HfSiO4 in I41/amd, N on O's site next to N on O's site by hybrid DFT (HSE06) (remark: the host may rearrange around N_O–N_O(+3); shallow levels aren't counted) => highest stable charge 3 e
rhombohedral Zr2Mn3Al in R-3m by DFT (r2SCAN) => energy of formation -0.29 eV per atom
trigonal VPt2S2Se4 in P3m1, FM state by r2SCAN+D3(BJ) => volume 20.0 Å³ per atom
Zr4BiAs2P in P-6m2 by DFT (r2SCAN) => width of hyperbolic range 0.00 eV, mean interband ε2 from 800 to 2500 nm 38
B2 ScIr in Pm-3m by HSE06+SOC => undoped carriers of each sign (300 K) 2.9e+20 per cm³, undoped carriers of each sign (600 K) 3.4e+20 per cm³, undoped carriers of each sign (900 K) 4.3e+20 per cm³
monoclinic Y(SeO4)F in C2/m by DFT (r2SCAN) => nearest neighbours (Se–O) 1.62 Å, nearest neighbours (Y–F) 2.19 Å
tetragonal Zr2NbRh in P4/mmm by DFT (PBEsol) => lowest optical phonon at the zone centre (negative if imaginary) 118.3 cm⁻¹, resistivity from phonons at 300 K (in the basal plane) 33.56 μΩ cm, resistivity from phonons at 300 K (along c) 51.48 μΩ cm, electron-phonon coupling constant λ 0.878, electrons' mean free path at 300 K 2.698 nm
triclinic CaZn3V4O12 in P-1 by r2SCAN+U => mean Bader basin volume (Ca) 10.9 Å³, mean Bader basin volume (Zn) 9.2 Å³, mean Bader basin volume (V) 6.7 Å³, mean Bader basin volume (O) 11.1 Å³